Computed values

We ran MACE-MPA-0 (machine-learned potential) on WMoO6 in Pmma and found that its unit-cell volume is 229.3 Å³ and its number of formula units Z is 2.
When CsB₃C₅ in Amm2, no. 38 is calculated with SevenNet-l3i5 (machine-learned potential), the unit-cell volume is 279.8 Å³ and the number of atoms in the cell is 18.
When Br in P21/c is calculated with optB88-vdW, the volume of the conventional unit cell (4 atoms) is 125.8 Å³.
When LiMnOs₃ in P3̄m1, no. 164 is calculated with r2SCAN, the cell volume (Z = 16) is 1174 Å³ and the volume per atom is 14.68 Å³.
When VFePt₂ in P4/mmm, no. 123 is calculated with r2SCAN (remark: doubtful), the conventional cell volume (4 atoms) is 56.52 Å³.
When SrMnAgP in P4/nmm is calculated with r2SCAN, the cell volume is 176.5 Å³ and the number of formula units Z is 2.
When HfReO₄(AsO₄) in P2₁/m, no. 11 is calculated with r2SCAN+rVV10, the unit cell volume is 388.3 Å³ and the number of atoms in the cell is 22.
When CsSbS₂ in P2₁/c, no. 14 is calculated with r2SCAN, the conventional cell volume is 539.8 Å³, the number of formula units Z is 4 and the volume per atom is 33.74 Å³.
We ran r2SCAN on triclinic IrTe2 in P-1 and found that its conventional cell volume (Z = 5) is 376.7 Å³.
We ran r2SCAN on NiAs-type beryllium selenide and found that its unit cell volume (Z = 2) is 59.33 Å³ and its volume per atom is 14.83 Å³.
We ran r2SCAN on lithiowodginite (LiTa₃O₈) and found that its conventional cell volume (Z = 4) is 550.1 Å³.
When Pt₅PbGe in P4/mmm, no. 123 is calculated with r2SCAN-L, the unit cell volume (7 atoms) is 121.2 Å³.
When ZrRuOsSn in F-43m is calculated with r2SCAN+rVV10, the volume of the unit cell (Z = 4) is 266.6 Å³.
We ran PBEsol on MgCdHgTe₃ in Cm, no. 8 and found that its conventional cell volume is 407.9 Å³ and its number of atoms in the cell is 12.
When ScSeS in P1̄, no. 2 is calculated with SevenNet-l3i5 (machine-learned potential), the cell volume (Z = 2) is 132.4 Å³.
When CsRb4I5 in Immm is calculated with HSE06, the unit cell volume (20 atoms) is 1065 Å³.
We ran PBEsol on Zn₃CoTe₄O₁₂ in P1̄, no. 2 and found that its unit cell volume is 235.8 Å³, its number of formula units Z is 1 and its volume per atom is 11.79 Å³.
When CdZn₂O₃ in P6₃mc, no. 186 is calculated with PBEsol, the cell volume V (Z = 2) is 157.0 Å³.
When InGa₄P₅ in R3m, no. 160 is calculated with SCAN, the volume of the unit cell (hexagonal axes) is 636.6 Å³, the number of formula units Z is 3 and the volume per atom is 21.22 Å³.
When BSF in Amm2, no. 38 is calculated with HSE06+D3 (remark: doubtful: two programs disagree under rev-vdW-DF2), the cell volume (Z = 2) is 110.2 Å³ and the volume per atom is 18.36 Å³.
When Y₂ZrO₅ in Cmcm, no. 63 is calculated with SevenNet-0 (machine-learned potential), the unit-cell volume is 463.8 Å³ and the number of atoms in the cell is 32.
When T′-La₂PdO₄ is calculated with HSE06, the cell volume V is 206.2 Å³ and the number of atoms in the cell is 14.
When Mg2P3Br in C2/c is calculated with r2SCAN, the volume of the unit cell is 547.4 Å³ and the number of formula units Z is 4.
We ran r2SCAN on Ni5Tl in Cmmm and found that its volume of the unit cell (12 atoms) is 147.6 Å³ and its volume per atom is 12.30 Å³.
We ran PET-OMat-S (machine-learned potential) on Zn5S2Se2Te in R3m and found that its unit cell volume (hexagonal axes) is 701.2 Å³ and its number of formula units Z is 3.
We ran PBE on Al₂CaS₄ in Fd3̄m, no. 227 and found that its volume of the conventional unit cell (56 atoms) is 1192 Å³.
When Be3MnCoZn3 in P-4m2 is calculated with MACE-MPA-0 (machine-learned potential), the unit cell volume is 88.60 Å³, the number of atoms in the cell is 8 and the volume per atom is 11.07 Å³.
When Cd₃Zn₂Se₄Te in Imm2, no. 44 is calculated with PBEsol, the conventional cell volume is 532.9 Å³ and the number of formula units Z is 2.
We ran PET-MAD-S 1.6 (machine-learned potential) on SrHgSn₂ in Cmcm, no. 63 and found that its cell volume (16 atoms) is 478.9 Å³.
When NiCu₃ in Pm3̄m, no. 221 is calculated with r2SCAN, the unit cell volume is 44.52 Å³, the number of atoms in the cell is 4 and the volume per atom is 11.13 Å³.
When rutile HfO2 in P42/mnm is calculated with SevenNet-l3i5+D3(BJ) (machine-learned potential), the unit cell volume is 75.37 Å³, the number of atoms in the cell is 6 and the volume per atom is 12.56 Å³.
When CoCl2 in P-3m1 is calculated with vdW-DF-cx, the cell volume V (3 atoms) is 56.48 Å³.